DFT results

Q: What does r²SCAN give for NbVO5 in Pnma?
A: The crystal density is 3.22 g/cm³, the signed distance to the hull of all other phases (positive above) is -41 meV/atom and the atomisation energy per atom is 6.31 eV per atom.

Task: estimate the r2SCAN with spin–orbit coupling result for mercury(II) molybdate (HgMoO$_4$) in C2/c, #15.
Answer: valence-band spin-splitting energy 0.00 meV, valence-band spin-splitting coefficient α 0.00 eV Å, spin splitting of the conduction band 0.00 meV and k-linear conduction-band spin-splitting coefficient 0.00 eV Å

Task: estimate the r2SCAN-L result for TaCoGe in P4/nmm (-0.75% uniaxial strain along [001]).
Answer: calculated bandgap 0.0 eV

Task: estimate the r2SCAN shifted to the HSE06 gap result for K2BaTa2O7 in I4/mmm.
Answer: long-wavelength refractive index 1.96, high-frequency dielectric constant 3.86, 589 nm refractive index 2.01, optical birefringence (λ → ∞) 0.043, birefringence Δn at 589 nm 0.042 and V$_d$ 31

Task: estimate the r2SCAN+rVV10 result for Cs$_2$TcBrCl$_5$ in I4mm, #107.
Answer: electron DOS effective mass 4.9 m0, N$_c$ at 300 K 2.7e+20 per cm³, energy of the next same-spin conduction band above the lowest conduction band 0.02 eV, hole effective mass 5.9 m0, effective hole mass for density of states calculations 8.9 m0 and valence-band effective DOS at 300 K 6.7e+20 per cm³

Task: estimate the r²SCAN result for Tl$_6$TeO$_6$ in R$\bar{3}$, #148.
Answer: average frequency weighted by the Tl partial VDOS 56 cm^-1, average frequency weighted by the Te partial VDOS 231 cm^-1 and average frequency weighted by the O partial VDOS 361 cm^-1

Task: estimate the r²SCAN result for perovskite dysprosium orthogallate.
Answer: EFG V$_{zz}$ (Ga) 1.86 ×10²¹ V/m², EFG asymmetry parameter η at the Ga site 0.44, magnitude of e²qQ/h at the Ga site 7.67 MHz and highest nuclear quadrupole resonance frequency of gallium 3.96 MHz

Q: What does r²SCAN give for Ca$_2$Au$_2$GaAl$_3$ in Cm, #8?
A: The occupation n_3p per Al atom is 2.6 and the occupied Al 3p band center relative to the Fermi level is -2.98 eV.

Q: What does r²SCAN give for Y3PtSi3 in C2/m?
A: The mean atomic volume is 20 Å³ per atom.

Task: estimate the r²SCAN result for MoNi$_7$ in P$\bar{6}$m2, #187 (-0.5% biaxial strain parallel to (0001)).
Answer: a-axis length 4.976 Å, c-axis lattice parameter 4.080 Å, crystal density 9.619 g/cm³, average nearest-neighbor distance 2.468 Å, shortest center-to-vertex distance in the Mo coordination polyhedron 2.488 Å and longest Mo–X distance (X = first-shell neighbor) 2.509 Å

Q: What does r²SCAN give for Gd$_6$PuO$_{12}$ in R$\bar{3}$, #148?
A: The formation energy is -3.6 eV per atom.

Task: estimate the HSE06 result for Al$_{Ge}$ in Ge$_2$SiO$_6$ in C2/c, #15 (remark: further charges may be stable).
Answer: charge-state transition level (0/-) referenced to the VBM 1.32 eV and charge-state transition level (0/-) under the CBM 4.58 eV

Q: What does r2SCAN+rVV10 give for amorphous As24In16Ge6Te54 (remark: a learned potential made the glass)?
A: The mass per unit volume is 5.470 g/cm³, the tensile modulus is 23.774 GPa, the average coordination number is 2.930, the average bond length d$_{avg}$ is 2.730 Å and the ΔE$_{form}$ is -0.069 eV per atom.

Q: What does r2SCAN+rVV10 with HSE06 band edges give for tetragonal Ga$_2$Te$_5$(100) covered by rhombohedral Ba$_2$NF(0001)?
A: The valence band step from the substrate to the film is 0.61 eV and the conduction band step from the substrate to the film is 0.95 eV.

Task: estimate the r2SCAN+U shifted to the HSE06 gap result for BaNd$_2$NiO$_5$ in Immm, #71.
Answer: refractive index n$_a$ at 589 nm 2.09, real part of the refractive index for E ∥ b at 589 nm 2.08 and refractive index along the c axis at 589 nm 2.12

Q: What does r²SCAN give for YAu2Ga2 in I4/mmm?
A: The real part of the dielectric function at 633 nm is 1.7 and the imaginary part of the dielectric constant at a wavelength of 633 nm is 15.

Q: What does r²SCAN give for TiRuZn in I4mm, #107?
A: The G is 91.0 GPa, the tensile modulus is 233 GPa, the Poisson's ratio ν is 0.28, the crystal density is 8.27 g/cm³, the incompressibility K is 174 GPa and the universal anisotropy index (5G_V/G$_R$ + K$_V$/K$_R$ − 6) is 0.44.

Task: estimate the r²SCAN result for ScFeRh$_2$ in Fm$\bar{3}$m, #225.
Answer: bulk modulus K 176 GPa

Q: What does HSE06 give for the Se$_{As}$–S$_{As}$ complex in zincblende gallium(III) arsenide (remark: the host may rearrange around S_As–Se_As(0))?
A: The magnetic moment (q = 0) is 0 μB.

Q: What does r²SCAN give for the 99Ru Mössbauer spectrum of CaRu2 in Cmcm?
A: The mean isomer shift δ with respect to metallic ruthenium is 0.16 mm/s.

Task: estimate the HSE06 result for WCo in Pmma, #51 (-0.75% biaxial strain parallel to (001)).
Answer: min. optical phonon freq. at Γ (imag. as negative) 61.99 cm^-1

Q: What does r²SCAN give for Zn$_3$Ga$_2$Se$_6$ in R3, #146?
A: The average frequency weighted by the Zn partial VDOS is 145 cm^-1, the average frequency weighted by the Ga partial VDOS is 175 cm^-1 and the average frequency weighted by the Se partial VDOS is 155 cm^-1.

Task: estimate the GAM result for LaIn$_2$ in Cmmm, #65 (remark: doubtful: it relaxed to a cell whose proportions differ from the given one's by over 8%).
Answer: formation energy -0.4 eV per atom

Q: What does r2SCAN+rVV10 give for Sr3BiP in P21/c?
A: The conduction-band effective mass is 0.20 m0.

Task: estimate the r2SCAN+rVV10 result for cesium dibromoiodide (CsIBr$_2$) in Pnma, #62.
Answer: mean atomic volume 40 Å³ per atom

Task: estimate the r2SCAN with spin–orbit coupling result for p-type carriers in alpha-bismuth triselenide (remark: The undoped crystal's own electrons and holes change the coefficient by 10 μV/K or more up to 10¹⁸ per cm³ at 300 K, up to 10¹⁹ at 600 K and up to 10²⁰ at 900 K, and the second set's often at heavier doping and lower temperature too. Those values, of which some even have their sign reversed, hang on the gap, and on giving electrons and holes the same relaxation time. r2SCAN usually makes a gap too narrow. HSE06 gives these bands a gap of 0.09 eV).
Answer: maximum power factor divided by relaxation time at 300 K 18 ×10¹⁰ W/(m K² s), maximum power factor divided by relaxation time at 600 K 41 ×10¹⁰ W/(m K² s) and maximum power factor divided by relaxation time at 900 K 73 ×10¹⁰ W/(m K² s)

Task: estimate the r²SCAN result for Y$_3$Co$_8$Ni in R$\bar{3}$m, #166.
Answer: Ni atomic magnetic moment μ(Ni) 0.40 μB

Task: estimate the r²SCAN result for TiZrIn in I4mm.
Answer: mean atomic volume 21 Å³ per atom

Q: What does r2SCAN0 give for Hf$_7$WO$_{16}$ in P1, #1?
A: The formation energy is -3.6 eV per atom.

Task: estimate the r²SCAN result for BaCuV$_2$O$_7$ in Pnma, #62.
Answer: energy above the ground-state hull 0.0 meV/atom, atomisation energy per atom 5.67 eV per atom and crystal density 4.45 g/cm³

Task: estimate the r2SCAN+rVV10 result for Pm-3m HoRh(110) on P63/mmc Ru(0001), fit 2.
Answer: ideal work of separation (W$_{sep}$) 3.89 J m⁻², shortest interatomic distance across the interface 2.74 Å and contact potential V$_c$ -1.40 eV

Task: estimate the r²SCAN result for HoRh6Ge4 in P-6m2.
Answer: average Bader volume of Ho 15.6 Å^3, average Bader volume of Rh 16.6 Å^3 and average Bader volume of Ge 13.2 Å^3